First-principles data

| formula | symmetry | system | theory | lowest zone-centre optic mode frequency (negative when imaginary) [cm^-1] |
|---|---|---|---|---|
| rhombohedral BiFeO3 | - | - | r²SCAN | 81.48 |
| Pb5S4Te | #166 | +2% biaxial strain in the (11-20) plane, other dimensions held | PET-OMat-S (machine-learned potential) | -54.91 |
| As5P3 | #156 | +3% uniaxial strain along [11-20], other dimensions held | r2SCAN+D3(BJ) | 83.48 |
| LaAlCl6 | #225 | - | PET-MAD-S 1.6 (machine-learned potential) | -59.97 |